## AlMo (space group No. 129)
r2SCAN results
volume of the unit cell (Z = 2): 60.95 Å³

## LaTlOS2 (space group No. 129)
r²SCANh results
cell volume (Z = 2): 217.0 Å³

## ruthenium monosilicide (RuSi) (space group No. 129)
LDA results
cell volume V: 51.50 Å³
number of formula units Z: 2

## Au3Sr2Ge (space group No. 166)
r²SCAN+rVV10 results
conventional cell volume (hexagonal axes): 400.0 Å³
number of formula units Z: 3

## AlZr2N3 (space group No. 71)
HSE06 results
unit cell volume (12 atoms): 130.1 Å³

## cubic titanium hydride
PBE results
cell volume V: 86.51 Å³
number of formula units Z: 4

## Mo3TaC4 (space group No. 221)
PBEsol results
cell volume V: 83.35 Å³
number of atoms in the cell: 8
volume per atom: 10.42 Å³

## CaMgW2N4 (space group P-3m1)
r²SCAN+rVV10 results
cell volume: 82.88 Å³
number of atoms in the cell: 8